First-principles data

D019 WCo$_{3}$, Ge as a dilute alloying solute by r²SCAN (remark: it replaces Co) -> enthalpy of solution at saturation 0.36 eV, volume difference relative to the pure host 3.5 Å³ per solute atom
niobium arsenide NbAs (I4$_{1}$md, tetragonal), Sc as a dilute alloying solute by r²SCAN (remark: it replaces Nb) -> enthalpy of solution at saturation 1.31 eV, volume difference relative to the pure host 4.8 Å³ per solute atom
CuAu-type NiPt, Ta as a dilute alloying solute by r²SCAN (remark: it replaces Ni) -> enthalpy of solution at saturation 0.17 eV, volume difference relative to the pure host 7.2 Å³ per solute atom, magnetic moment m of the solute -0.1 μB
NiPd2Te2 (Ibam), dilute Cu solute by r²SCAN (remark: it replaces Pd) -> enthalpy of solution at saturation 0.45 eV, volume difference relative to the pure host -0.3 Å³ per solute atom
RhTe (P63/mmc), dilute Ba solute by r²SCAN (remark: it replaces Te) -> enthalpy of solution at saturation 2.93 eV, volume difference relative to the pure host 12.4 Å³ per solute atom
barium nickel germanide BaNi$_{2}$Ge$_{2}$ (Pnma, orthorhombic), As as a dilute alloying solute by r²SCAN (remark: it replaces Ge) -> enthalpy of solution at saturation 0.31 eV, volume difference relative to the pure host -0.6 Å³ per solute atom
β-Ta$_{2}$N, Mo as a dilute alloying solute by r²SCAN (remark: it replaces Ta) -> enthalpy of solution at saturation 0.77 eV, volume difference relative to the pure host -1.5 Å³ per solute atom
δ-HfN, Mn as a dilute alloying solute by r²SCAN (remark: it replaces Hf) -> enthalpy of solution at saturation 0.89 eV, volume difference relative to the pure host -1.1 Å³ per solute atom, magnetic moment m of the solute 4.0 μB